AlAs2Ga3Sb2 (R3m), +1% [1-100] uniaxial strain | MACE-MPA-0 (machine-learned potential) (remark: without LO-TO splitting) | top zone-centre optical mode: 333 cm⁻¹
AlNi2Si2 (P-3m1) | SevenNet-l3i5 (machine-learned potential) | B_0: 155 GPa
AsRhS (Pca21) | HSE06 with spin–orbit coupling | σ/τ at zero doping and T = 900 K: 0.00022 ×10¹⁸ per Ω m s
Al3La5Pt2 (Cmcm) | DFT (r2SCAN) | free-carrier plasma frequency: 1.96 eV | root-mean-square Fermi velocity: 2.18 ×10⁵ m/s | interconnect figure of merit ρλ: 30.4 ×10⁻¹⁶ Ω m² | smallest principal plasma frequency: 1.81 eV | max. plasma freq.: 2.15 eV | resistivity–mean free path product along the best axis: 26.4 ×10⁻¹⁶ Ω m²
Cr2LiO6Sb (R3) | r2SCAN+U | m_e*: 1.80 m_0
SrYZn4 (P6/mmm) | DFT (r2SCAN) | N_4d(E_F) of Sr in states/(eV·Sr atom): 0.68 | N_4d(E_F) of Y in states/(eV·Y atom): 0.98 | N_3d(E_F) of Zn in states/(eV·Zn atom): 0.006
CuNb3O8 (C2/c) | DFT (PBEsol) | frequency of the lowest Γ-point optical mode (negative values denote imaginary frequencies): 70.26 cm⁻¹
beta-tellurium trioxide, +3% strain along the [0001] axis, no transverse cell relaxation | DFT (PBEsol) | frequency of the lowest Γ-point optical mode (negative values denote imaginary frequencies): 190.6 cm⁻¹
HfFeNiAl (F-43m) | DFT (r2SCAN) | elastic shear modulus: 86.0 GPa | Young's modulus E: 218 GPa | Poisson ratio: 0.27 | crystallographic density D_x: 9.58 g/cm3 | bulk modulus (K): 157 GPa | A_U: 0.09
VNiRhZn (P4mm) | DFT (r2SCAN) | mean atomic volume: 12.8 Å³/atom
AgRuTiY (P4mm) | PET-MAD-S 1.6 (machine-learned potential) (remark: without LO-TO splitting) | top zone-centre optical mode: 256 cm⁻¹
Rb2CoTe2 (Ibam) | r2SCAN+rVV10 | m_e*: 9.30 m_0
GeHf4Sn (P4/mcc) | DFT (r2SCAN) | mean atomic volume: 20.6 Å³/atom
HMg2Sb (P21/m) | r2SCAN shifted to the HSE06 gap | long-wavelength index of refraction: 2.73 | optical permittivity ε_opt: 7.47 | n(589 nm): 3.12 | Δn(λ → ∞): 0.352 | Δn at 589 nm: 0.527 | lowest photon energy with direct absorption coefficient α_dir ≥ 1 μm⁻¹: 2.63 eV
Ag2NbO6Ta (P21212) | DFT (r2SCAN) | m_e*: 0.58 m_0
MoPd4V (Pmmm) | DFT (r2SCAN) | free-carrier plasma frequency: 3.57 eV | root-mean-square Fermi velocity: 3.34 ×10⁵ m/s | interconnect figure of merit ρλ: 14.1 ×10⁻¹⁶ Ω m² | smallest principal plasma frequency: 2.56 eV | max. plasma freq.: 4.33 eV | resistivity–mean free path product along the best axis: 10.1 ×10⁻¹⁶ Ω m²
Ca2In2S5 (P-3m1), biaxial ε_∥ = +1.6%, (0001) plane | vdW-DF2 | frequency of the lowest Γ-point optical mode (negative values denote imaginary frequencies): 32.50 cm⁻¹
In2USnCl8 (P-1) | r2SCAN+rVV10 | electric field gradient V_zz at In: -6.78 ×10²¹ V/m² | asymmetry parameter η of the In EFG tensor: 0.60 | abs(C_Q) for In: 127 MHz | highest NQR transition frequency for In: 20.5 MHz | electric field gradient V_zz at Sn: -7.48 ×10²¹ V/m² | asymmetry parameter η of the Sn EFG tensor: 0.59
ZnP2 (Pna21), holes | HSE06 with spin–orbit coupling | thermoelectric power at 600 K and a carrier density of 1e+18 cm⁻³: 701 μV/K | thermoelectric power at 600 K and a carrier density of 1e+19 cm⁻³: 504 μV/K | thermoelectric power at 600 K and a carrier density of 1e+20 cm⁻³: 312 μV/K | thermoelectric power at 600 K and a carrier density of 1e+21 cm⁻³: 153 μV/K
C8H10Cl2O2Ru (P-1) | hybrid DFT (HSE06) | computed direct gap E_g^dir: 3.59 eV | computed band-gap energy (incl. SOC): 3.58 eV
A15 Cr3Ge, Ga replacing Ge, doped with 12.5% gallium | HSEsol | mean density of states in a window of roughly ±0.4 eV centred on E_F: 0.512 states/eV per atom
Ba2MoNbO6 (Fm-3m) | r2SCAN+U | convex hull distance ΔE_hull: 0.0 meV/atom | crystallographic density D_x: 6.67 g/cm3
MnNb4Te4 (P4/m), double counting: fixed, bands: pbesol, kelvin: 600 | PBEsol+DMFT at 600 K with a fixed double counting, paramagnetic | paramagnetic DMFT band gap: 0.0 eV | DFT+DMFT mass enhancement factor: 1.53 | Sommerfeld coefficient γ per formula unit from DMFT: 28.5 mJ/(mol K²) | DMFT long-time local moment along one axis in the paramagnetic state, maximum over sites: 0.92 μB | maximum root-mean-square z component of the instantaneous local moment in DMFT: 2.18 μB
Al5FeRh6 (Cmmm) | DFT (r2SCAN) (remark: metallic, and in good metals electrons carry most of the heat) | bulk/shear modulus ratio: 1.92 | speed of longitudinal sound waves: 6.57 km/s | shear wave velocity: 3.65 km/s | average speed of sound: 4.06 km/s | θ_D: 511 K | κ_min: 1.4 W/(m K)